BaCaVO(PO4)2 (P21/c); r2SCAN+U; heat capacity at constant volume (50 K): 43 J/(mol K); heat capacity at constant volume (100 K): 108 J/(mol K); heat capacity at constant volume (200 K): 189 J/(mol K); heat capacity at constant volume (298 K): 238 J/(mol K); heat capacity at constant volume (600 K): 307 J/(mol K); heat capacity at constant volume (1000 K): 332 J/(mol K)
Ni2Cu2Al3 (R3m), (11-20)-oriented surface, 4.0 Å film; PBEsol+DMFT; electronic heat capacity coefficient: 21.574 mJ/(mol K²)